DFT results

## CaMgS2 in Cmcm
GGA-PBEsol results
remark: doubtful
directionally averaged hole effective mass (harmonic mean): 0.499 m0